First-principles data

| Formula | Symmetry | System | Functional | Remark | Result | experiment |
|---|---|---|---|---|---|---|
| hexagonal La2O3 | P-3m1 | Hf on La's site next to a vacancy of La | HSE06 | Hf_La–v_La(-4) may not be converged | (3-/4-) transition level above the valence band 5.18 eV; (3-/4-) transition level below the conduction band 0.13 eV | - |
| β-Ga2O3 | C2/m | Be substitutional on Ga next to a Ca substitutional on Ga | HSE06 | - | (0/1-) acceptor level above the valence band 1.56 eV; (0/1-) acceptor level below the conduction band 2.62 eV; (1-/2-) double acceptor level above the valence band 1.84 eV; (1-/2-) double acceptor level below the conduction band 2.35 eV | - |
| Mg3ZnO4 | Pmmm | Zn vacancy | r²SCAN with HSE06 band edges | further charges may be stable | (1-/2-) double acceptor level above the valence band 1.27 eV; (1-/2-) double acceptor level below the conduction band 3.60 eV | - |
| Pb2ZrTiO6 | R3m | Ru substitutional on Ti | HSE06 | - | (2+/1+) double donor level above the valence band 0.09 eV; (2+/1+) double donor level below the conduction band 3.81 eV; (1+/0) donor level above the valence band 1.49 eV; (1+/0) donor level below the conduction band 2.41 eV; (0/1-) acceptor level above the valence band 2.06 eV; (0/1-) acceptor level below the conduction band 1.84 eV | - |
| topaz-type Al2GeO4F2 | - | Sm substitutional on Al | r²SCAN with HSE06 band edges | 4f levels left out | (1+/0) donor level above the valence band 1.27 eV; (1+/0) donor level below the conduction band 5.20 eV; (0/2-) transition level above the valence band 6.18 eV; (0/2-) transition level below the conduction band 0.29 eV | - |
| CdTe | P6422 | In on Cd's site | HSE06 | - | (1+/0) donor level above the valence band 0.92 eV; (1+/0) donor level below the conduction band 0.00 eV | CdTe (F-43m): defect level below the conduction band 14 meV, or 0.014 eV (for In, shallow donor), defect level below the conduction band 14 meV (for In, donor) |
| LiBeP | P4/nmm | S substitutional on P | r²SCAN with HSE06 band edges | - | (1+/0) donor level above the valence band 1.75 eV; (1+/0) donor level below the conduction band 0.02 eV | - |
| BaAgScSe3 | P21/m | Ag vacancy | r²SCAN+rVV10 with HSE06 band edges | - | (0/1-) acceptor level above the valence band 0.03 eV; (0/1-) acceptor level below the conduction band 1.39 eV | - |